Calculated properties

[DFT (r2SCAN)] half-Heusler IrTiSb: highest longitudinal piezoelectric constant e = 1.12 C m⁻², highest longitudinal piezoelectric charge constant d = 7.3 pC/N, largest shear piezoelectric strain coefficient = 12.7 pC/N, magnitude of the hydrostatic piezoelectric coefficient d_h = 0.0 pC/N, largest longitudinal piezoelectric voltage constant = 32.2 mV m/N, maximum thickness-mode electromechanical coupling coefficient k_t² = 2.1 %